First-principles data

Calculations on YAu6Ga2 (C2/m) with r2SCAN yield a unit-cell volume of 345.2 Å³, a number of atoms in the cell of 18 and a volume per atom of 19.18 Å³.

With r2SCAN, we obtain for LaSn3SiP3S12 (P1) a unit-cell volume of 476.4 Å³ and a number of atoms in the cell of 20.

Calculations on La2I2Br (C2/m) with r²SCAN+D4 yield a unit-cell volume of 767.2 Å³ and a number of formula units Z of 4.

Calculations on palladium disulfide (Pnnm) with r2SCAN yield a unit-cell volume of 106.6 Å³ and a number of atoms in the cell of 6.

Calculations on Sc3InN4 (scandium indium nitride) (Cmmm) with r²SCAN+SOC yield a unit-cell volume of 187.1 Å³, a number of formula units Z of 2 and a volume per atom of 11.70 Å³.

With r²SCAN+rVV10, we obtain for BiZn2Mn2GaTe4 (R3m) a unit-cell volume (hexagonal axes, Z = 3) of 897.0 Å³.

With r2SCAN, we obtain for Ag4CdGe2S7 (Cc) a unit-cell volume of 1269 Å³ and a number of formula units Z of 4.

With r2SCAN, we obtain for the Sc-Pt-Cu compound ScPt6Cu (P4/mmm) a unit-cell volume of 120.8 Å³ and a number of atoms in the cell of 8.